Calculated properties

Q: What does r2SCAN+U give for Sr2Fe6O11 (P1, No. 1)?
A: The formation energy from the elements is -2.0 eV per atom.

Task: estimate the DFT (r2SCAN) result for Cs3Ru2O8 (R-3m, No. 166).
Answer: formation energy from the elements -1.4 eV per atom

Task: estimate the r2SCAN+rVV10 result for K4CaBi2 (R-3m, No. 166).
Answer: formation energy from the elements -0.5 eV per atom

Task: estimate the r2SCAN+rVV10 result for YBr4O(ClO2) (Pc, No. 7).
Answer: formation energy from the elements -0.9 eV per atom